Formula & Space group & Case & Theory & Lowest optical phonon frequency ω$_{opt}$(Γ) in r2SCAN (< 0 if imaginary) [cm⁻¹] & Highest zone-centre mode frequency from r²SCAN, neglecting LO–TO splitting [cm⁻¹] & Lowest r2SCAN vibrational frequency among modes that double the unit cell (negative for an imaginary mode) [cm⁻¹] & Largest imaginary phonon frequency (r2SCAN, given as negative, 0 if none) [cm⁻¹] & Highest frequency in the r²SCAN phonon dispersion [cm⁻¹] & First moment of the normalized r2SCAN phonon density of states [cm⁻¹] \\
\hline
tetragonal Pd$_3$AgS$_4$ & P4$_2$/m & - & r2SCAN, harmonic & 69 & 381 & 36 & 0 & 381 & 216 \\
hexagonal Zn$_3$Au$_2$Y & P6/mmm & element: Zn & r2SCAN, harmonic & 36 & 233 & 42 & 0 & 246 & 116 \\
hexagonal tantalum carbide & P6$_3$/mmc & - & r2SCAN, harmonic & 46 & 704 & 30 & 0 & 704 & 378 \\
9R-barium metasilicate & - & element: Si & r2SCAN, harmonic & 111 & 802 & 77 & 0 & 813 & 395 \\